First-principles data

Crystal  Symmetry  Case  Method  Remark  Result
TiCsSeS$_2$  P$\bar{1}$  -  hybrid DFT (HSE06)  -  calculated direct band gap 1.82 eV; bandgap calculated with spin–orbit coupling (SOC) 1.79 eV
C4H4O2  P-1  at 1 GPa  r2SCAN+D3(BJ)  -  softest optical mode frequency at q = 0 (negative if unstable) 78.15 cm-1
Ti4CuSnC2  P-6m2  -  DFT (r2SCAN)  -  avg. Bader vol. (Ti) 9.8 Å^3; avg. Bader vol. (Cu) 20.1 Å^3; avg. Bader vol. (Sn) 25.1 Å^3; avg. Bader vol. (C) 13.4 Å^3
Rh$_2$BiTe$_2$  P6$_3$/mmc  -  r2SCAN+rVV10  -  ρλ along the worst axis 36.6 ×10⁻¹⁶ Ω m²
Ag$_2$GeSiS$_4$  Pmn2$_1$  -  DFT (r2SCAN)  -  NN Si–S separation 2.11 angstrom; NN Ge–S separation 2.40 angstrom; NN Ag–S separation 2.53 angstrom
PdMoZr$_2$  P4/mmm  -  r2SCAN+rVV10  -  elastic shear modulus 47 GPa; elastic modulus 127 GPa
PtNi$_5$Se$_8$  F$\bar{4}$3m  -  DFT (r2SCAN)  -  avg. Bader vol. (Ni) 11.3 Å^3; avg. Bader vol. (Pt) 23.5 Å^3; avg. Bader vol. (Se) 21.6 Å^3
Mg$_{14}$ScY  P4/mmm  -  DFT (r2SCAN)  -  absorption cross section per unit volume of a small sphere in water from 400 to 700 nm 13 μm²/μm³; absorption cross section per unit volume of a small sphere in water from 700 to 1350 nm 2.8 μm²/μm³
IrLaSbO$_6$  P312  neutral O-site vacancy (V$_\text{O}$), 27-atom simulation cell, with respect to the elemental phases  hybrid DFT (HSE06)  doubtful: it includes the strain energy of another functional's geometry  formation energy E$_f$ 3.17 eV
CuLa$_3$GeS$_7$  P6$_3$  electrons  HSE06 + SOC  -  maximum power factor divided by relaxation time at 300 K 6.8 ×10¹⁰ W/(m K² s); maximum power factor divided by relaxation time at 600 K 14 ×10¹⁰ W/(m K² s); maximum power factor divided by relaxation time at 900 K 20 ×10¹⁰ W/(m K² s)
IrF$_4$ (iridium tetrafluoride)  Cmce  -  r2SCAN+rVV10  -  NN Ir–F separation 1.88 angstrom
GaCu$_5$Y$_6$  Cmmm  -  DFT (r2SCAN)  -  NN Y–Cu separation 2.99 angstrom; NN Y–Ga separation 3.04 angstrom
Ti4Fe3Co  Pmmm  -  DFT (r2SCAN)  -  density of states at the Fermi level 0.44 per eV per atom
Co$_4$Ru$_3$Ni  C222  -  r2SCAN+rVV10  -  volume per atom 11.9 A^3/atom
Zn$_2$MgSe$_3$  Cc  Mg-site vacancy (V$_\text{Mg}$)  r2SCAN with HSE06 band edges  -  ZPL energy for electron capture by the -1 charge state 1.38 eV; relaxation energy for electron capture in charge state -1 0.42 eV; average phonon energy ⟨ħω⟩ for electron trapping at a defect of charge -1 22 meV; lower bound on the electron–phonon coupling strength (Huang–Rhys S) for electron capture at defect charge -1 18.7; classical electron capture barrier ΔE$_b$ (initial charge -1) 0.55 eV; peak emission energy E$_{em}$ for electron capture at charge -1 (if radiative) 0.96 eV
Er2MgSe4  Fd-3m  -  r2SCAN+rVV10  -  specific heat c$_v$ at 298 K 0.247 kJ/(kg K)
KO$_2$ (potassium superoxide)  P2$_1$/c  -  DFT (r2SCAN)  -  stiffness coefficient c$_{44}$ 8.1 GPa; stiffness coefficient c$_{55}$ 26.5 GPa; stiffness coefficient c$_{66}$ 7.7 GPa; stiffness coefficient c$_{15}$ -7.3 GPa; stiffness coefficient c$_{25}$ 3.3 GPa; stiffness coefficient c$_{35}$ 1.4 GPa
Mo$_2$CuCaBa$_2$F$_{14}$  C2/c  -  r2SCAN+U  -  Ba 5p PDOS per atom integrated over occupied states 6.0; band center ε_5p − E$_{VBM}$ of occupied Ba states -11.26 eV; Cu 3d PDOS per atom integrated over occupied states 9.1; band center ε_3d − E$_{VBM}$ of occupied Cu states -2.14 eV; Mo 4d PDOS per atom integrated over occupied states 3.9; band center ε_4d − E$_{VBM}$ of occupied Mo states -2.51 eV
SrMnAs$_2$O$_8$  C2/m  -  r2SCAN+U  -  Mn quadrupolar coupling constant C$_Q$ (absolute value) 26.0 MHz; position of the highest-frequency peak in the manganese NQR spectrum 7.70 MHz; EFG V$_{zz}$ (As) -7.34 ×10²¹ V/m²; asymmetry parameter η of the As EFG tensor 0.05; As quadrupolar coupling constant C$_Q$ (absolute value) 55.2 MHz; position of the highest-frequency peak in the arsenic NQR spectrum 27.6 MHz
CuCdZnF6  P-31c  -  DFT (r2SCAN)  -  ab-plane effective electron mass 17 m₀
Al$_4$CO$_4$(110) (Cmc2$_1$) with a Pt(111) (Fm$\bar{3}$m) overlayer  -  -  r2SCAN+rVV10  -  minimum atom–atom distance between film and substrate 2.04 angstrom; interfacial dipole shift 0.194 eV
CaYbH2Cl2  P4mm  -  DFT (r2SCAN)  -  mean force-constant self-term for Ca 89 N/m; mean force-constant self-term for Yb 94 N/m; mean force-constant self-term for H 55 N/m; mean force-constant self-term for Cl 64 N/m
YAsP$_4$  P2$_1$/m  -  DFT (r2SCAN)  -  elastic shear modulus 44.4 GPa; elastic modulus 110 GPa; Poisson's ratio ν 0.24; density 3.77 g/cc; bulk modulus B 67.7 GPa; A^U 0.29
Al$_6$IrBa  P4/mmm  -  DFT (r2SCAN)  -  EFG V$_{zz}$ (Ba) 6.96 ×10²¹ V/m²; asymmetry parameter η of the Ba EFG tensor 0.00; Ba quadrupolar coupling constant C$_Q$ (absolute value) 39.7 MHz; position of the highest-frequency peak in the barium NQR spectrum 19.9 MHz